{"formula": "CuP2Se", "sg": "Pbca", "case": "N-on-Se substitution, in the growth environment that most promotes this defect", "xc": "r2SCAN+rVV10 with HSE06 band edges", "formation energy with Fermi level at valence band top (charge 0) [eV]": 2.83, "formation energy with Fermi level at valence band top (charge -1) [eV]": 3.57}